Computed values

MgTi3Se6 (space group P21/m) by r2SCAN+rVV10 => mass density 5.01 g/cc, cohesive energy E_c 4.58 eV per atom, electronic DOS g(E_F) 0.234 per eV per atom
CdZn2WAs4 (space group I-42m) by r2SCAN meta-GGA => mass density 6.287 g/cc, avg. NN distance r_NN 2.445 angstrom, cell parameter a 5.841 angstrom, c 11.25 angstrom, average nearest-neighbor distance at the 4-coordinate Cd site 2.672 angstrom
RhPt₂ (space group I4/mmm) by r2SCAN+rVV10 => mass density 18.51 g/cc, energy relative to competing phases -3 meV atom⁻¹, cohesive energy E_c 6.05 eV per atom, electronic DOS g(E_F) 1.07 per eV per atom
W4B (space group Pmmn) by r2SCAN meta-GGA => mass density 18.11 g/cc, energy relative to competing phases 13 meV atom⁻¹, cohesive energy E_c 7.76 eV per atom, electronic DOS g(E_F) 0.35 per eV per atom
MgNi₃Ge₂ (space group P6mm) by DFT (PBEsol) => mass density 6.82 g/cc, energy relative to competing phases 51 meV atom⁻¹, electronic DOS g(E_F) 0.67 per eV per atom
Na₅In₄I₉ (space group I4/mmm) by r2SCAN+rVV10 => mass density 4.31 g/cc, energy relative to competing phases 43 meV atom⁻¹, cohesive energy E_c 2.64 eV per atom
Hf2CuPd (space group P21/m), 4 + 4 superlattice by r2SCAN meta-GGA => mass density 12.55 g/cc, avg. NN distance r_NN 2.696 angstrom, cell parameter a 6.308 angstrom, length of lattice vector b 3.333 angstrom, c 13.26 angstrom, β (conventional cell) 90.20 deg
TaGeBi (space group P4/nmm) by r2SCAN meta-GGA => mass density 12.56 g/cc, avg. NN distance r_NN 2.801 angstrom, cell parameter a 3.824 angstrom, c 8.362 angstrom, average nearest-neighbor distance at the 9-coordinate Bi site 3.178 angstrom
MnNi14Al (space group P4/mmm) by r2SCAN meta-GGA => mass density 8.67 g/cc
glassy AlZrHfOx (Al:Zr:Hf = 70:19:11) by r2SCAN+rVV10 (remark: a learned potential made the glass) => ρ 4.557 g/cc, Young's modulus 152.765 GPa, mean cationic coordination number ⟨CN⟩ 5.158, mean bond length ⟨d⟩ 1.922 angstrom, formation energy -3.370 eV per atom
glassy SnGaZnOx (Sn:Ga:Zn = 57:33:10) by r2SCAN+rVV10 (remark: a learned potential made the glass) => ρ 6.21 g/cc
BaSnNbN₃ (space group P2₁/c) by r2SCAN meta-GGA => mass density 5.69 g/cc, energy relative to competing phases 35 meV atom⁻¹, cohesive energy E_c 5.20 eV per atom
ordered Mg₁.₅Hg₀.₅OS (space group C2) by r2SCAN meta-GGA => mass density 4.382 g/cc, avg. NN distance r_NN 2.145 angstrom, cell parameter a 11.28 angstrom, length of lattice vector b 5.215 angstrom, c 5.319 angstrom, β (conventional cell) 116.4 deg
Pt₄CoCu₃O₈ (space group R-3m) by DFT (PBEsol) => mass density 11.25 g/cc, avg. NN distance r_NN 1.926 angstrom, cell parameter a 5.735 angstrom, c 18.00 angstrom, average nearest-neighbor distance at the 2-coordinate Pt site 1.960 angstrom
NiB₂ (space group Pmmn) by DFT-LDA => mass density 5.86 g/cc, energy relative to competing phases 187 meV atom⁻¹, electronic DOS g(E_F) 0.33 per eV per atom
MgAs₂Br₂ (space group R-3m) by rev-vdW-DF2 => mass density 4.17 g/cc, energy relative to competing phases 37 meV atom⁻¹
NaNbO₂ (space group P6₃/mmc) by r2SCAN+rVV10 => mass density 5.69 g/cc, energy relative to competing phases -101 meV atom⁻¹, cohesive energy E_c 5.92 eV per atom
melt-quenched amorphous Fe–Zr–Si (73 at.% Fe, 13 at.% Zr and 14 at.% Si) by r2SCAN meta-GGA (remark: a learned potential made the glass) => ρ 7.068 g/cc, average CN 12.495, mean bond length ⟨d⟩ 2.664 angstrom, formation energy -0.074 eV per atom
Sc2ZnSi2 (space group C2/m) by r2SCAN meta-GGA => mass density 4.10 g/cc, energy relative to competing phases 40 meV atom⁻¹, cohesive energy E_c 4.44 eV per atom, electronic DOS g(E_F) 0.50 per eV per atom
copper pyrovanadate (space group P2₁/c) by r2SCAN+U => mass density 4.37 g/cc, energy relative to competing phases 21 meV atom⁻¹ [lab value: Cu2V2O7 (β (ziesite), C2/c): density 3.869 g/cm³ (calculated from X-ray cell)]
ZnGa₄As₄S (space group R3m) by r2SCAN+rVV10 => mass density 5.11 g/cc, energy relative to competing phases 24 meV atom⁻¹, cohesive energy E_c 3.44 eV per atom
NaGdRu₃Si₃ (space group P4/nmm) by r2SCAN meta-GGA => mass density 6.68 g/cc, energy relative to competing phases 18 meV atom⁻¹, cohesive energy E_c 5.48 eV per atom, electronic DOS g(E_F) 0.24 per eV per atom
BaN2 (space group C2/c) by r2SCAN meta-GGA => mass density 4.93 g/cc, energy relative to competing phases -237 meV atom⁻¹, cohesive energy E_c 4.54 eV per atom, electronic DOS g(E_F) 0.21 per eV per atom
amorphous Hf70Al22Zr8 oxynitride with 30% N by r2SCAN+rVV10 (remark: a learned potential made the glass) => ρ 8.42 g/cc
amorphous Ga28Se72 by r2SCAN+rVV10 (remark: a learned potential made the glass) => ρ 4.58 g/cc
CuInHfSeS₂ (space group Cmcm) by r2SCAN meta-GGA (remark: elastically unstable) => mass density 6.25 g/cc
Au₂ZrOSe₄ (space group P2₁/m) by r2SCAN+rVV10 => mass density 8.10 g/cc, energy relative to competing phases 48 meV atom⁻¹, cohesive energy E_c 4.43 eV per atom
CaBiIrO₆ (space group P-31c) by r2SCAN meta-GGA => mass density 7.47 g/cc
glassy Hf-Al-La-Y-O-N (cation ratio Hf:Al:La:Y = 33:24:23:20, N/(N+O) = 0.35) by r2SCAN+rVV10 (remark: a learned potential made the glass) => ρ 6.588 g/cc, Young's modulus 108.824 GPa, mean cationic coordination number ⟨CN⟩ 5.538, mean bond length ⟨d⟩ 2.211 angstrom, formation energy -2.878 eV per atom
Ca2HgSb2 (space group Cmc21) by r2SCAN+rVV10 => mass density 6.01 g/cc, energy relative to competing phases -13 meV atom⁻¹, cohesive energy E_c 3.04 eV per atom
Nb₄Si₄Bi₃Sb (space group I4mm) by r2SCAN meta-GGA => mass density 8.866 g/cc, avg. NN distance r_NN 2.731 angstrom, cell parameter a 5.244 angstrom, c 16.79 angstrom, mean interatomic distance between antimony and its 9 nearest neighbouring atoms 3.138 angstrom, mean interatomic distance between bismuth and its 9 nearest neighbouring atoms 3.135 angstrom
Ca₂₃YW₇AtO₄₈ (space group P-1) by r2SCANh => mass density 5.25 g/cc, energy relative to competing phases 17 meV atom⁻¹